{"formula": "CoMn", "sg": "Pm-3m, No. 221", "case": "neutral cobalt vacancy defect (v_{Co})", "xc": "r²SCAN with the RPA's correction", "formation energy of a neutral Co vacancy including the random phase approximation correction [eV]": 2.13}